Simulation summary

Calculations on Fe3Ge (Pm-3m) with DFT-PBEsol yield an average phonon-limited current spin polarization of 37 %, a largest phonon-limited transport spin polarisation along any direction of 37 %, an abs(mean current spin polarization), e–ph scattering only of 37 % and an intrinsic (phonon-limited) resistivity along the easy transport direction at room temperature of 23.71 μΩ cm.